When CaGdNi2Al4 (space group Amm2, orthorhombic) is calculated with r²SCAN, the mean Ca Bader volume is 13.8 Å3, the mean Gd Bader volume is 19.1 Å3, the mean Ni Bader volume is 27.3 Å3 and the mean Al Bader volume is 14.6 Å3. When Zr2NbPt (space group P4/mmm) is calculated with r²SCAN, the mean Zr Bader volume is 15.2 Å3, the mean Nb Bader volume is 21.7 Å3 and the mean Pt Bader volume is 24.8 Å3. We ran r²SCAN on ordered Mg0.5Cd0.25Zn0.25S (space group I-42m, tetragonal) and found that its mean Mg Bader volume is 6.3 Å3, its mean Cd Bader volume is 20.4 Å3, its mean Zn Bader volume is 13.4 Å3 and its mean S Bader volume is 33.3 Å3. When KAsTeO6 (space group P312, trigonal) is calculated with r²SCAN, the mean K Bader volume is 20.6 Å3, the mean As Bader volume is 6.0 Å3, the mean Te Bader volume is 8.8 Å3 and the mean O Bader volume is 15.3 Å3. We ran r²SCAN+rVV10 on Mg2RhBi5 (space group Cmcm, orthorhombic) and found that its mean Mg Bader volume is 7.4 Å3, its mean Rh Bader volume is 25.5 Å3 and its mean Bi Bader volume is 35.8 Å3. We ran r²SCAN on YbOs2P2 (space group I4/mmm, tetragonal) and found that its mean Yb Bader volume is 14.3 Å3, its mean Os Bader volume is 17.6 Å3 and its mean P Bader volume is 14.5 Å3. When GdY2PtAu2In3 (space group Amm2, orthorhombic) is calculated with r²SCAN, the mean Gd Bader volume is 18.0 Å3, the mean Y Bader volume is 15.9 Å3, the mean Pt Bader volume is 25.9 Å3, the mean Au Bader volume is 29.9 Å3 and the mean In Bader volume is 22.5 Å3. We ran r²SCAN on ordered Mg0.5Zn0.5Cu (space group P4/mmm, tetragonal) and found that its mean Mg Bader volume is 5.8 Å3, its mean Cu Bader volume is 18.1 Å3 and its mean Zn Bader volume is 13.1 Å3. When Ca8Al2Bi (space group Immm) is calculated with r²SCAN, the mean Ca Bader volume is 19.6 Å3, the mean Al Bader volume is 66.2 Å3 and the mean Bi Bader volume is 64.4 Å3. We ran r²SCAN+rVV10 on BaIn2Se4 (space group Cccm, orthorhombic) and found that its mean Ba Bader volume is 27.7 Å3, its mean In Bader volume is 19.8 Å3 and its mean Se Bader volume is 36.5 Å3. We ran r²SCAN+U on NiP3O9 (space group P-1, triclinic) and found that its mean Ni Bader volume is 8.5 Å3, its mean P Bader volume is 2.9 Å3 and its mean O Bader volume is 15.6 Å3. When Hg2Br3F (space group C2/m) is calculated with r²SCAN+rVV10, the mean Hg Bader volume is 21.9 Å3, the mean Br Bader volume is 35.2 Å3 and the mean F Bader volume is 15.7 Å3.